Calculated properties

| Formula | Space group | Case | Functional | Remark | Net magnetic moment [μB per atom] |
|---|---|---|---|---|---|
| CoLiBO3 | #2 | - | r2SCAN+U | - | 0.00 |
| Ba6CoSc2Ta3O18 | P-6m2 | - | r2SCAN+rVV10 | - | 0.00 |
| Al4GaFe7(10-10) slab | #164 | 10.5 Å thick film | HSE06 | - | 1.53 |
| Cr2Ag5Cl12 | #12 | - | r2SCAN+U | - | 0.32 |
| MgMn2(PO4)2 | C2/c | - | r2SCAN+U | - | 0.00 |
| PuHgI3 | #2 | - | r2SCAN+rVV10 | - | 0.00 |
| Co4FeTi | #216 | - | r2SCAN | doubtful | 1.43 |
| CuPdPt2O6 | Cmmm | - | r2SCAN+U | - | 0.00 |
| PdTl2F4 | #139 | - | r2SCAN | - | 0.00 |
| GaCsTe2 | #15 | - | r2SCAN | - | 0.00 |
| UCs2S3 | #12 | - | r2SCAN+rVV10 | - | 0.00 |
| CaBi6S4 | P-3m1 | - | r2SCAN | - | 0.00 |
| Sr2CuP2O8 | C2/m | - | HISS | not the ground state | 0.08 |
| Pu2ScK3S6 | #12 | - | r2SCAN+rVV10 | - | 0.00 |
| Ir3Mn | #221 | - | PBEsol+SOC | - | 0.50 |
| Zr2VZn | P4/mmm | - | r2SCAN | - | 0.00 |